Pd7Cd (Fm-3m) by HSE -> unit-cell volume 492.6 Å³, number of atoms in the cell 32, volume per atom 15.39 Å³